Computed values

Crystal & Symmetry & Case & Theory & Remark & Thermopower at 300 K for a doping level of 1e+18 cm⁻³ [μV K⁻¹] & Thermopower at 300 K for a doping level of 1e+19 cm⁻³ [μV K⁻¹] & Thermopower at 300 K for a doping level of 1e+20 cm⁻³ [μV K⁻¹] & Thermopower at 300 K for a doping level of 1e+21 cm⁻³ [μV K⁻¹] \\
\hline
Bi$_{2}$ClErO$_{4}$ & P4/mmm & positive charge carriers (holes) & hybrid DFT (HSE06) & - & 558 & 361 & 176 & 65 \\
RhAsO$_{4}$ & I4$_{1}$md, tetragonal & electrons in the conduction band & r²SCAN with spin–orbit coupling & The undoped crystal's own electrons and holes change the coefficient by 10 μV/K or more up to 10¹⁸ per cm³ at 300 K, up to 10¹⁹ at 600 K and up to 10²⁰ at 900 K, and the second set's often at heavier doping and lower temperature too. Those values hang on the gap, and on giving electrons and holes the same relaxation time. r2SCAN usually makes a gap too narrow. HSE06 gives these bands a gap of 1.50 eV & -406 & -261 & -96 & -22 \\
Cu3Ta7O19 & P63/m & holes & r²SCAN with spin–orbit coupling & The undoped crystal's own electrons and holes change the coefficient by 10 μV/K or more up to 10¹⁸ per cm³ at 900 K, and the second set's often at heavier doping and lower temperature too. Those values hang on the gap, and on giving electrons and holes the same relaxation time. r2SCAN usually makes a gap too narrow. In the DFT code and without spin-orbit coupling, HSE06 gives these bands a gap of 2.45 eV & 681 & 483 & 291 & 131 \\
strontium disulfide & I4/mcm, tetragonal & electrons in the conduction band & r²SCAN with spin–orbit coupling & - & -592 & -394 & -207 & -78 \\